Simulation summary

Formula	Space group	Case	Method	Remark	Result
yttrium oxysulphate	C2/c	-	HSE06	-	calculated band gap 6.97 eV
Ti2Te3Se3	Pm	-	r²SCAN+rVV10	doubtful: it includes the strain energy of another functional's geometry	energy of mixing from TiSe3 and TiTe3 in the P21/m structure 8.169 meV/atom
HgBeS2	R3m	-	PBE0	-	volume 19.6 Å³/atom
Ba4N2HI	R-3m	+2.25% uniaxial strain along [0001]	PBEsol	without LO-TO splitting	highest zone-center phonon 680 cm-1
α-Al2O3	R-3c	Ca on Al's site next to Ga on Al's site	PBE0	some electrons of Ca_Al–Ga_Al(-3) may be the host's own	transition level above valence band (-1/-3) 8.17 eV
Ta3GaSi	Cmmm	-	r2SCAN	-	states at the Fermi level per eV per atom of its element (Ta 5d) 0.41; states at the Fermi level per eV per atom of its element (Ga 4s) 0.006; states at the Fermi level per eV per atom of its element (Ga 4p) 0.093; states at the Fermi level per eV per atom of its element (Si 3p) 0.050
Zr2HfN	Cmc2_1	-	r2SCAN	-	magnetic moment 0.00 μB/atom
RhHfP	Pnma	-	r2SCAN	-	bulk modulus 219 GPa
AlCoLi2O4	C2/m	-	HSE06	-	calculated band gap 4.56 eV
antiferroelectric NH4H2PO4	-	-	r²SCAN+rVV10	-	field gradient Vzz (N) 0.65 ×10²¹ V/m²; field gradient's asymmetry (N) 0.84; quadrupole coupling size (N) 0.322 MHz; highest NQR line (N) 0.309 MHz; field gradient Vzz (P) -3.71 ×10²¹ V/m²; field gradient's asymmetry (P) 0.79
amorphous HfO2-Al2O3-TiO2-Y2O3 (molar ratio 40.8:19.7:27.6:11.8)	-	-	r²SCAN+rVV10	a learned potential made the glass	electronic dielectric constant 4.10; static dielectric constant 18.5
MoWFe2Pt4	P4/mmm	1 + 1 superlattice	LDA	-	density of states within about 0.4 eV of the Fermi level 0.749 states/eV per atom; spin polarisation near the Fermi level -25.49 %; shear modulus (Hill average) 149.2 GPa; Young's modulus (Hill average) 380.6 GPa; elastic constant C11 560.2 GPa; elastic constant C12 97.44 GPa
hafnium zirconate	Pc	gallium atom occupying a hafnium lattice site, ordered mixed crystal	HSE06	some electrons of Ga_Hf(-3) may be the host's own; the host may rearrange around Ga_Hf(-3)	net spin moment (charge -3) 0 μB
ScAgCaS3	P2_1/m	silver on the calcium site, defect formation energy minimized over growth conditions	r²SCAN with HSE06 band edges	-	formation energy with Fermi level at valence band top (charge 0) 0.71 eV; formation energy with Fermi level at valence band top (charge -1) 0.73 eV
SnAl2O4	Ama2	-	r2SCAN	-	electron mass (along c) 0.70 m_e; electron mass (along a) 0.79 m_e; electron mass (along b) 1.7 m_e
Rh2MgSc	P4/mmm	-	r2SCAN	-	field gradient Vzz (Sc) -0.13 ×10²¹ V/m²; field gradient's asymmetry (Sc) 0.00; quadrupole coupling size (Sc) 0.698 MHz; highest NQR line (Sc) 0.150 MHz; field gradient Vzz (Mg) -0.01 ×10²¹ V/m²; field gradient Vzz (Rh) 0.31 ×10²¹ V/m²
Rb2UP2O8	P-3	-	r²SCAN+U	-	site moments (U) 1.70 μB
C4H6O2	Fdd2	pressure: 4 GPa	HSE06+BSE	-	binding energy of the lowest direct exciton 2.127 eV; refractive index at 589 nm with excitons 1.700
Ga7P6As	Cm	antimony atom occupying a phosphorus lattice site (site 1 of 6), substituted fraction x = 1/12	PBEsol	doubtful: it relaxed to a cell whose proportions differ from the given one's by over 8%	substitution energy 0.95 eV
YCsTe4	P4/nbm	-	r²SCAN+rVV10	-	energy above hull 0.0 meV/atom; cohesive energy 3.66 eV/atom; density 5.50 g/cm³; formation energy with spin-orbit coupling -1.126 eV/atom
bismuth indate	Pnma	holes	r²SCAN + SOC	-	Seebeck coefficient at 300 K (doping 1e+18 per cm³) 697 μV/K; Seebeck coefficient at 300 K (doping 1e+19 per cm³) 498 μV/K; Seebeck coefficient at 300 K (doping 1e+20 per cm³) 303 μV/K; Seebeck coefficient at 300 K (doping 1e+21 per cm³) 127 μV/K
AgCrTiSe4	Ima2	-	r2SCAN	-	electrons per atom (filled shells, Ag 4d) 9.8; band centre from the valence band top (filled shells, Ag 4d) -3.99 eV; electrons per atom (filled shells, Cr 3d) 4.7; band centre from the valence band top (filled shells, Cr 3d) -2.41 eV; electrons per atom (filled shells, Ti 3d) 2.6; band centre from the valence band top (filled shells, Ti 3d) -2.99 eV
Ni2MoW5	P-4m2	-	OFR2	doubtful: it includes the strain energy of another functional's geometry	formation energy 0.13 eV/atom
Lu2Ti2O7	C2/m	(111) surface, ending in O over O and Lu	r2SCAN	-	tensile surface stress averaged over directions 0.2 N/m